With HSE12s, we obtain for W<sub>3</sub>Co (Pm-3n, no. 223) a net spin moment of 0.74 Bohr magnetons per atom.

With r2SCAN+U, we obtain for Mg<sub>11</sub>Ti<sub>4</sub>O<sub>16</sub> (C2, no. 5) a net spin moment of 0.00 Bohr magnetons per atom.